DFT results

Calculations on ZnHfO3 [R-3c] with r2SCAN yield an electron mass (in the ab plane) of 0.37 m_e and an electron mass (along c) of 0.57 m_e.

With r2SCAN, we obtain for Ga<sub>3</sub>ZrLa [Cmcm] a mean Bader charge (La) of 1.42 e, a mean Bader charge (Zr) of 1.37 e and a mean Bader charge (Ga) of -0.93 e.

With HSE06, we obtain for AuRb<sub>4</sub>I<sub>2</sub>Cl [P2/m] a calculated band gap of 4.06 eV.

With r2SCAN, we obtain for ZnCu<sub>2</sub>Sr<sub>2</sub>O<sub>2</sub>S<sub>2</sub> (103) [I4/mmm] (terminated by Sr over Cu, from the bulk band edges) a surface electron affinity of 1.56 eV.

Calculations on a Pt(100)/MoSi<sub>2</sub>(001) stack, coincidence cell 3 with r2SCAN+rVV10 yield a work of separation of 5.30 J/m², a shortest distance across of 2.23 Å and a contact potential of 1.20 eV.

Calculations on Fe<sub>5</sub>B<sub>2</sub>P [I4/mcm] with r2SCAN yield a shear modulus of 123 GPa, a Young's modulus of 308 GPa, a Poisson ratio of 0.25, a density of 7.11 g/cm³, a hydrostatic bulk modulus of 205 GPa and a universal anisotropy index of 0.11.

Calculations on melt-quenched amorphous 77GeO<sub>2</sub>–16SiO<sub>2</sub>–7Bi<sub>2</sub>O<sub>3</sub> (mol%) with r2SCAN+rVV10 (remark: a learned potential made the glass; the cells have voids) yield a mean Born charge (Bi) of 3.36 e, a mean Born charge (Ge) of 3.33 e, a mean Born charge (O) of -1.72 e and a mean Born charge (Si) of 3.31 e.

Calculations on amorphous P2Zr2O9 on 4H-SiC with r2SCAN with hybrid band edges (remark: a learned potential made the glass) yield a hole barrier of 2.586 eV.

With r2SCAN+U, we obtain for LiTlNpF6 [P-31c] a calculated least direct gap of 2.91 eV and a calculated band gap with spin-orbit coupling of 2.68 eV.

With r2SCAN+rVV10 with dielectric-dependent hybrid r2SCAN band edges, we obtain for the AlP(110)/AlGaAs<sub>2</sub>(100) [zincblende (110)] heterojunction, coincidence cell 3 (remark: this method missed its lab check) a valence offset (film less substrate) of -0.95 eV and a conduction offset (film less substrate) of -0.25 eV.

With r2SCAN, we obtain for Rh<sub>6</sub>NiV [I4/mmm] a colour CIELAB (L*) of 90, a colour CIELAB (a*) of 0.00, a colour CIELAB (b*) of 0.00 and a colour CIELAB (C*) of 0.00.

Calculations on CuIrRhHf [Pmmm] with r2SCAN yield a states at the Fermi level of 0.90 per eV per atom.